Simulation summary

Formula; Method; Remark; Result
tetragonal In(101) on hexagonal MnSb(101̄0); r2SCAN+rVV10; -; "work per unit area to separate the interface into two free surfaces 0.978 J/m²; minimum distance across the interface d_min 2.77 Å; contact potential difference Φ(film) − Φ(substrate) -0.676 eV"
P4/mmm MnIr(112) on Pm-3m PrHg(110); r2SCAN+rVV10; -; "work per unit area to separate the interface into two free surfaces 3.45 J/m²; minimum distance across the interface d_min 2.70 Å; contact potential difference Φ(film) − Φ(substrate) 0.913 eV"
cubic Pt(111) on rhombohedral CaSnO₃(0001); r2SCAN+rVV10; this method failed a lab check: work of separation; work per unit area to separate the interface into two free surfaces 0.740 J/m²
tetragonal MgAs₄(100) on tetragonal BaTiO₃(110); r2SCAN+rVV10; -; "work per unit area to separate the interface into two free surfaces 0.78 J/m²; minimum distance across the interface d_min 1.86 Å; interface dipole potential 0.86 eV"
cubic LaMg₃(111) on cubic NiAl(111); r2SCAN+rVV10; -; "work per unit area to separate the interface into two free surfaces 3.08 J/m²; minimum distance across the interface d_min 2.50 Å; contact potential difference Φ(film) − Φ(substrate) -1.02 eV"
cubic CaTe(100) on orthorhombic Te₂SO₇(010); r2SCAN+rVV10; -; "work per unit area to separate the interface into two free surfaces 0.292 J/m²; minimum distance across the interface d_min 2.38 Å; interface dipole potential 0.0869 eV"
Sr(111) on Ti-ended Ti2AlC(0001) (211 MAX structure); r2SCAN+rVV10; -; "reversible work per unit area to separate the interface into two free surfaces 2.03 J/m²; effective work of adhesion min(W_sep, 2γ_metal) 0.859 J/m²; contact angle 0 degrees; interfacial separation 3.05 Å"
tetragonal AgLaOS(001) on orthorhombic InGaN₂(100) [wurtzite (11-20)]; r2SCAN+rVV10; -; "work per unit area to separate the interface into two free surfaces 2.20 J/m²; minimum distance across the interface d_min 2.16 Å; interface dipole potential -0.19 eV"